Computed values

Q: What does hybrid DFT (HSE06) give for the nitrogen–hydrogen complex (N_As–Hᵢ) in zinc-blende gallium(III) arsenide in F4̄3m (remark: shallow levels aren't counted)?
A: The highest stable charge is 1 e.

Q: What does hybrid DFT (HSE06) give for the lanthanum–fluorine complex (La_Ca–Fᵢ) in fluorite calcium fluoride (remark: shallow levels aren't counted)?
A: The highest stable charge is 1 e.

Task: estimate the hybrid DFT (HSE06) result for the chlorine–silicon complex (Cl_O–Si_Zr) in baddeleyite (zirconium dioxide) (remark: Cl_O–Si_Zr(+5) can rearrange into a lower defect; Cl_O–Si_Zr(+5) may not be converged; the host may rearrange around Cl_O–Si_Zr(+5); shallow levels aren't counted).
Answer: highest stable charge 5 e

Q: What does hybrid DFT (HSE06) give for a calcium dopant on an yttrium site in bixbyite yttria (remark: the host may rearrange around Ca_Y(+1); shallow levels aren't counted)?
A: The highest stable charge is 1 e.

Task: estimate the hybrid DFT (HSE06) result for C on N's site next to Mg on B's site in h-BN in P63/mmc (remark: shallow levels aren't counted).
Answer: highest stable charge 1 e

Q: What does hybrid DFT (HSE06) give for the chlorine–hydrogen complex (Cl_S–Hᵢ) in zinc-blende ZnS (remark: Cl_S–H_i(+2) is lower with its parts further apart; shallow levels aren't counted)?
A: The highest stable charge is 2 e.

Q: What does hybrid DFT (HSE06) give for a chlorine dopant on a selenium site in 2H-tungsten diselenide (remark: shallow levels aren't counted)?
A: The highest stable charge is 1 e and the lowest stable charge is 0 e.